Simulation summary

formula & symmetry & system & functional & result \\
\hline
Hf5MnFe4 & P4/mmm & - & r2SCAN meta-GGA & largest spin moment within a sphere 2.90 μB \\
spinel MgIn$_2$S$_4$ & - & (211) slab & r2SCAN meta-GGA & surface energy 0.61 J/m2 \\
RhPtGe$_2$ & P2$_1$/m & - & r2SCAN meta-GGA & elastic constant (C11) 335 GPa; elastic constant (C12) 127 GPa; elastic constant (C13) 122 GPa; elastic constant (C22) 241 GPa; elastic constant (C23) 122 GPa; elastic constant (C33) 242 GPa \\
Cs$_2$MgCl$_4$ & Pnma & - & r2SCAN+rVV10 & bulk over shear modulus 2.16; longitudinal sound speed 2.79 km/s; transverse sound speed 1.49 km/s; mean sound speed 1.67 km/s; Debye temperature 154 K; minimum lattice thermal conductivity 0.31 W/(m K) \\
MgZnNiMnTi$_4$O$_{12}$ & P1 & - & r2SCAN+U shifted to the HSE06 gap & onset of direct absorption at 1 per μm 3.42 eV; computed onset above band gap 0.01 eV; onset of direct absorption at 10 per μm 3.62 eV; direct absorption at 589 nm 0.00 per μm; efficiency of an ideal solar cell 0.5 μm thick by direct absorption 1.6 % \\
Bi$_4$SeTe$_5$ & P2/m & - & rev-vdW-DF2 & volume 33.9 Å³/atom \\
Ca$_4$Ta$_6$O$_{19}$ & I23 & holes & HSE06+SOC & Seebeck coefficient at 900 K (doping 1e+18 per cm³) 836 μV/K; Seebeck coefficient at 900 K (doping 1e+19 per cm³) 638 μV/K; Seebeck coefficient at 900 K (doping 1e+20 per cm³) 440 μV/K; Seebeck coefficient at 900 K (doping 1e+21 per cm³) 242 μV/K \\
Nb$_4$Pd$_3$Se$_{12}$ & C2/m & - & r2SCAN+rVV10 & plasma frequency 1.85 eV; rms Fermi velocity 2.92 ×10⁵ m/s; resistivity times mean free path 45.1 ×10⁻¹⁶ Ω m²; lowest plasma frequency 0.55 eV; highest plasma frequency 2.73 eV; resistivity times mean free path along best axis 22.3 ×10⁻¹⁶ Ω m² \\